Computed values

formula  symmetry  functional  vibrational entropy at 298 K (PBEsol) [J/(mol K)]  lowest cell-doubling zone-boundary phonon frequency from PBEsol (imaginary frequencies given as negative) [cm^-1]  PBEsol maximum zone-center phonon frequency without the nonanalytic term [cm^-1]  ⟨ω$_{ph}$⟩ from PBEsol [cm^-1]  ZPE (PBEsol) [meV atom⁻¹]  top-to-bottom frequency ratio of the lowest-lying gap in the PBEsol phonon spectrum (1 when there is no gap)
TmAu$_{2}$  I4/mmm, tetragonal  PBEsol, harmonic  141.3  36  134  92  17.1  1
KNd$_{2}$CuS$_{4}$  Cmcm, orthorhombic  PBEsol, harmonic  273.6  24  322  169  31.4  1.21